Calculated properties

We ran r2SCAN on Bi4Ru6O19 (P1) and found that its electron mass 13° off the [111] direction is 7.2 mₑ, its electron mass 9° off the [011̄] direction is 9.5 mₑ and its electron effective mass along a direction 9° from [100] is 14 mₑ.

We ran r2SCAN+U on monoclinic MgMnGe₂O₆ (C2/c, #15) and found that its electron m* at 3° relative to the a–b plane normal is 0.35 mₑ, its electron effective mass along a direction 3° from [100] is 0.38 mₑ and its electron effective mass along the b axis is 0.40 mₑ.

We ran r2SCAN on tetragonal Ba₃SrF₈ (I4/mmm, #139) and found that its m_n* parallel to the (001) plane is 0.58 mₑ and its effective electron mass in the c direction is 0.62 mₑ.

We ran r2SCAN+rVV10 on triclinic C₁₄H₂₁NO₄ (P1̄, #2) and found that its electron effective mass along a direction 22° from [100] is 9.0 mₑ and its electron mass 13° off the [011] direction is 23 mₑ.

We ran r2SCAN+rVV10 on monoclinic C₁₂H₁₂Cu₂O₄S₄ (P2₁/c, #14) and found that its effective mass of electrons at an angle of 9° to the crystallographic c axis is 2.8 mₑ, its electron effective mass along the b axis is 4.1 mₑ and its electron effective mass at 9° from the normal to the bc plane is 12 mₑ.

When rhombohedral SrPuBr₄ (R3̄m, #166) is calculated with r2SCAN+rVV10, the m_n* parallel to the (001) plane is 0.47 mₑ and the effective electron mass in the c direction is 0.63 mₑ.

When monoclinic Sr₄GaNbO₈ (P2₁/c, #14) is calculated with r2SCAN, the electron effective mass along the b axis is 0.60 mₑ.

We ran r2SCAN+rVV10 on tetragonal RbTl₂ZnBr₅ (I4/mcm, #140) and found that its m_n* parallel to the (001) plane is 0.57 mₑ and its effective electron mass in the c direction is 2.0 mₑ.